Computed values

Compound, Space group, Functional, Magnetic moment per formula unit [μB]
LaAuSn2, P4/nmm, DFT (r2SCAN), 0.00